DFT results

r2SCAN meta-GGA predicts that TiSnO4 [I41md] has a unit cell volume (Z = 4) of 270.5 Å³ and a volume per atom of 11.27 Å³.

r2SCAN meta-GGA predicts that BiGdO$_{3}$ [R$\bar{3}$, #148] has a unit cell volume (hexagonal axes, Z = 6) of 476.7 Å³ and a volume per atom of 15.89 Å³.

DFT (PBEsol) predicts that AlGaO$_{3}$ [R3c, #161] has a unit cell volume (hexagonal axes) of 273.4 Å³ and a number of atoms in the cell of 30.

r2SCAN meta-GGA predicts that GaInTlNa$_{3}$ [Imm2, #44] has a unit cell volume (24 atoms) of 563.8 Å³.

SevenNet-l3i5 (machine-learned potential) gives half-Heusler MnNiSb [F$\bar{4}$3m, #216] a unit cell volume (Z = 4) of 204.7 Å³.

SCAN gives Al$_{4}$CaBaSe$_{4}$Te$_{4}$ [C222, #21] a unit cell volume of 863.7 Å³ and a number of formula units Z of 2.

HSE06 hybrid DFT predicts that Si$_{8}$P$_{7}$N [Cm, #8] has a unit cell volume (Z = 2) of 610.2 Å³ and a volume per atom of 19.07 Å³.

r2SCAN meta-GGA gives IrMnLiO$_{6}$ [P312, #149] (remark: doubtful) a unit cell volume (9 atoms) of 95.15 Å³.

r2SCAN meta-GGA predicts that FeLaMg$_{2}$Ba [P4/mmm, #123] has a unit cell volume (5 atoms) of 142.0 Å³.

r2SCAN+rVV10 predicts that LuK$_{3}$P$_{2}$ [Ibam, #72] has a unit cell volume (Z = 4) of 784.3 Å³ and a volume per atom of 32.68 Å³.

DFT-LDA gives α-SnO [P4/nmm] a unit cell volume of 66.69 Å³, a number of atoms in the cell of 4 and a volume per atom of 16.67 Å³.

r2SCAN+rVV10 gives ordered Mg$_{0.25}$Cd$_{0.25}$Zn$_{0.5}$O [Pmm2, #25] a unit cell volume (8 atoms) of 101.2 Å³.